First-principles data

compound	space group	case	functional	remark	result	experimental value
YNb2Fe2	I4/mmm	-	DFT (r2SCAN)	-	product of resistivity and electron mean free path along the least favourable axis 23.0 ×10⁻¹⁶ Ω m²	-
monoclinic NiH3IO6·6H2O	Pc, #7	-	r2SCAN+rVV10	-	mean Bader charge on nickel atoms 1.40 e; mean Bader charge on hydrogen atoms 0.64 e; mean Bader charge on iodine atoms 3.66 e; mean Bader charge on oxygen atoms -1.22 e	-
FrCsRhF5	Pmmm	-	DFT (r2SCAN)	-	E_f -2.47 eV atom⁻¹	-
trigonal SiSn	P3m1, #156	-	DFT (PBEsol)	-	V/N 26.8 Å3/atom	-
monoclinic Cd2Si2Bi3Sb	C2, #5	-	hybrid DFT (HSE06)	-	V/N 32.6 Å3/atom	-
tetragonal AgZn2GaTe4	I-42m, #121	-	r2SCAN and r2SCAN+rVV10	-	low-frequency dielectric constant 11.1	-
BaCa(CO3)2	P21/m	Ba vacancy	hybrid DFT (HSE06)	further charges may be stable	E(0/2-) - E_VBM 1.07 eV; E_CBM - E(0/2-) 5.65 eV	-
rhombohedral NaBi2FeO6	R3, #146	-	r2SCAN+U	-	highest magnetic moment on any atom 3.91 μ_B; magnetic polarization J 0.00 T; magnetic energy difference ΔE = E_other − EFM (lowest-energy other order) -51 meV per magnetic atom	-
rhombohedral CsRb2LuI6	R3, #146	-	SOGGA	-	V/N 50.9 Å3/atom	-
trigonal BiAlTaO6	P312, #149	-	DFT (r2SCAN)	-	EFG Vzz (Bi) -5.64 ×10²¹ V/m²; ηQ(Bi) 0.00; absolute value of eQV_zz/h at the bismuth nucleus 57.6 MHz; highest ν_NQR(Bi) 9.60 MHz; EFG Vzz (Al) 0.22 ×10²¹ V/m²; ηQ(Al) 0.00	-
La6Si2AsI3	C2/m	-	r2SCAN+rVV10	-	As 4s orbital occupancy per atom 1.4; As 4s-band center vs. EF (occupied states) -10.59 eV; As 4p orbital occupancy per atom 3.7; As 4p-band center vs. EF (occupied states) -2.76 eV; I 5p orbital occupancy per atom 5.2; I 5p-band center vs. EF (occupied states) -5.41 eV	-
trigonal Cu3As	P-3m1, #164	ISPIN = 1	r2SCAN+rVV10	-	crystal density 8.11 g/cm3; cohesive energy 3.81 eV atom⁻¹; total density of states (TDOS) at EF 0.257 per eV per atom	Cu3As (cubic, I-43d): density = 8 g/cm³